formula  space group  functional  remark  area fraction of the dominant facet family in the Wulff shape [%]
Mn3Pd5Sn2  R-3m  r²SCAN  86% if the elements aren't told apart  44